{"formula": "MgCl₂·12H₂O", "sg": "P2₁/c", "xc": "r²SCAN+rVV10", "mean Bader atomic volume of magnesium [Å³]": 4.6, "mean Bader atomic volume of oxygen [Å³]": 20.1, "mean Bader atomic volume of hydrogen [Å³]": 2.0, "mean Bader atomic volume of chlorine [Å³]": 35.0}